Simulation summary

formula, symmetry, theory, result
Hf3NbCN2, I4mm, r2SCAN+rVV10, unit-cell volume 183.8 Å³; number of atoms in the cell 14; volume per atom 13.13 Å³
Ba2Co2RhAuB4, C222, PET-OMat-S (machine-learned potential), cell volume V 337.1 Å³; number of formula units Z 2
SnAg2GeCl6, "R3, no. 146", r²SCAN, "unit cell volume (hexagonal axes, 30 atoms) 871.0 Å³; volume per atom 29.03 Å³"
Pt5SnPb, P4/mmm, PBE, conventional cell volume 130.3 Å³; number of formula units Z 1
α-Na3PS4, -, PBE, volume of the conventional unit cell 350.7 Å³; number of atoms in the cell 16; volume per atom 21.92 Å³
MoAu2O4, "P4_2/mcm, no. 132", r²SCAN, volume of the conventional unit cell 225.5 Å³; number of formula units Z 2
GePb8C3, "P3m1, no. 156", PBEsol, volume of the conventional unit cell (12 atoms) 303.2 Å³
AlIn3AsSb3, "Pm, no. 6", SOGGA, volume of the unit cell (8 atoms) 249.9 Å³
Y6CoTe2, Amm2, r²SCAN, volume of the unit cell 484.6 Å³; number of atoms in the cell 18
GdW3CN5, "Cm, no. 8", r²SCAN, unit cell volume 268.6 Å³; number of formula units Z 2
PuGeO4, "I4_1/a, no. 88", r2SCAN+U, cell volume V (24 atoms) 285.4 Å³; volume per atom 11.89 Å³
AgAl3As2Te2, P-4m2, LDA, volume of the unit cell (8 atoms) 205.0 Å³
Ag3Cu7, "P4/mmm, no. 123", r2SCAN+rVV10, cell volume 130.1 Å³; number of atoms in the cell 10
SiO2, "Cc, no. 9", PET-OMat-S (machine-learned potential), cell volume (24 atoms) 377.0 Å³
Ga2In3P3As2, "R3m, no. 160", PBEsol, unit cell volume (hexagonal axes) 729.6 Å³; number of formula units Z 3; volume per atom 24.32 Å³
Co2CuS3, "C222_1, no. 20", r²SCAN, cell volume V (Z = 4) 415.9 Å³
Pd2SrAs2, "P4/mmm, no. 123", r²SCAN, unit-cell volume (5 atoms) 101.2 Å³
Ba4SbICl4, "Cm, no. 8", PBEsol, cell volume (20 atoms) 741.3 Å³
SnPb4Se5, "R-3m, no. 166", r2SCAN+rVV10, cell volume (hexagonal axes) 855.6 Å³; number of atoms in the cell 30
CsCl-type CsI, -, r2SCAN0, unit cell volume 97.94 Å³; number of atoms in the cell 2
Pt3PdFe, "Cm, no. 8", EAM (force field), unit cell volume (Z = 2) 140.4 Å³; volume per atom 14.04 Å³
SbB2N3, "Cmc2_1, no. 36", PBEsol, volume of the unit cell (Z = 4) 226.5 Å³; volume per atom 9.439 Å³
Cs4AsI, Pmn21, r2SCAN+rVV10, conventional cell volume 597.0 Å³; number of formula units Z 2
Ta2Ru, I4/mmm, HSE06, unit cell volume (6 atoms) 98.06 Å³